Within DFT-HSE06, RuAsP (Pmn2₁) is found to have a calculated band gap of 1.02 eV. In the lab, RuAsP (phase not stated) shows an optical gap of 0.8 eV (298 K, approximate, sintered powder, diffuse reflectance).